Computed values

| crystal | symmetry | system | method | polaron binding energy [eV] | height of the level above the top of the valence band [eV] | distortion energy E_dist [eV] | barrier height for site-to-site hopping [eV] |
|---|---|---|---|---|---|---|---|
| double perovskite Ba2ScTaO6 | Fm-3m | self-trapped hole | r2SCAN | 0.33 | 1.26 | 0.93 | 0.10 |